Formula, Symmetry, Theory, Remark, Conventional cell volume (Z = 4) [Å³]
orthorhombic Fe-Ga compound FeGa, Cmcm, HSE12, not the ground state, 115.0